DFT results

Formula, Space group, Method, Remark, Result
HfWO4, Cmmm, MACE-MPA-0 (machine-learned potential), doubtful: it relaxed to a cell whose proportions differ from the given one's by over 8%, cell volume V 152.1 Å³; number of formula units Z 2
Bi2Ge3Se6, Cm, r2SCAN+D4, -, cell volume V 570.0 Å³; number of formula units Z 2
AlSF, P-6m2, PBE, -, cell volume V (Z = 1) 51.78 Å³
Cd2Zn2S3Se, R3m, HSE06, -, "cell volume V (hexagonal axes, 24 atoms) 563.7 Å³"
K2Mg2SbBi, P4mm, LDA, -, cell volume V (Z = 1) 184.2 Å³
Ba2CaSeO6, Fm-3m, vdW-DF3-opt2, -, cell volume V (40 atoms) 556.0 Å³
Cd2ZnS3, P63mc, Stillinger-Weber (force field), -, cell volume V (12 atoms) 275.9 Å³; volume per atom 22.99 Å³
CaF2, Fm-3m, vdW-DF3-opt2, -, cell volume V (12 atoms) 161.2 Å³
Ca2Au4Ga3Sn, P-4m2, r2SCAN, -, cell volume V (Z = 1) 212.2 Å³
AlGeO3, P-31m, r2SCAN, -, cell volume V (10 atoms) 124.6 Å³
zinc-blende GaP, F-43m, PBE, -, cell volume V 166.7 Å³; number of atoms in the cell 8
CaPd2Sn, Pna21, r2SCAN, -, cell volume V 336.7 Å³; number of atoms in the cell 16
Al4NPAs2, Pm, HSE06, -, cell volume V 147.9 Å³; number of atoms in the cell 8; volume per atom 18.49 Å³
P4N4Br8, I-4, r2SCAN+rVV10, -, cell volume V 810.9 Å³; number of formula units Z 2
W4PoTe11O48, P-1, r2SCANh, -, cell volume V 752.6 Å³; number of atoms in the cell 64
ThAgSbO, P4/nmm, r2SCAN, -, cell volume V 164.4 Å³; number of formula units Z 2
WRuP, Pnma, r2SCAN, -, cell volume V 161.2 Å³; number of formula units Z 4
AgBiOSe, P4/nmm, PBEsol, -, cell volume V (8 atoms) 147.9 Å³
AuInSTe, R3m, PBE+D3(BJ), -, cell volume V (hexagonal axes) 335.3 Å³; number of formula units Z 3
Pt2TiIn, Pmmn, r2SCAN, -, cell volume V 131.4 Å³; number of atoms in the cell 8; volume per atom 16.42 Å³
Ti3VC2Ga2, P3m1, LDA, -, cell volume V 100.3 Å³; number of atoms in the cell 8
InP (indium phosphide), I-4m2, PBE+D3(BJ), -, cell volume V 102.4 Å³; number of atoms in the cell 4
KCoO2, Cmme, PET-OMat-S (machine-learned potential), -, cell volume V 238.1 Å³; number of atoms in the cell 16
Zn3V2O8 (zinc orthovanadate), P-1, PBEsol, -, cell volume V (Z = 1) 159.9 Å³
Na2PbCl6, P-31m, r2SCAN+rVV10, -, cell volume V (9 atoms) 229.3 Å³
reidite (ZrSiO4), I41/a, PBEsol, -, cell volume V (24 atoms) 235.0 Å³
Tm2Hf2O7, Ama2, HSE06, -, cell volume V (Z = 4) 552.2 Å³; volume per atom 12.55 Å³
MgCd5O6, P31m, r2SCAN, -, cell volume V 187.1 Å³; number of formula units Z 1
Ta2NbTe6, C2/m, MACE-MPA-0 (machine-learned potential), -, cell volume V (18 atoms) 491.7 Å³
GeBi2Sb2Te7, P-3m1, rev-vdW-DF2, -, cell volume V (Z = 1) 389.4 Å³
Pb5Mg2Se2Te5, R3m, GFN1-xTB (tight binding), -, "cell volume V (hexagonal axes, Z = 3) 1109 Å³"
CsRbNiO2, Cmcm, r2SCAN, -, cell volume V (Z = 4) 490.3 Å³; volume per atom 24.51 Å³